trigonal CsYPuBr6 (space group P-31c) was studied in r2SCAN+rVV10, where its site moments (Y) equals 0.06 μB and its site moments (Pu) equals 5.47 μB.
Within r2SCAN, orthorhombic CaCuZn (space group Pmma) is found to have a field gradient Vzz (Ca) of -1.36 ×10²¹ V/m², a field gradient's asymmetry (Ca) of 0.24, a quadrupole coupling size (Ca) of 1.34 MHz, a highest NQR line (Ca) of 0.285 MHz, a field gradient Vzz (Cu) of 4.01 ×10²¹ V/m² and a field gradient's asymmetry (Cu) of 0.20.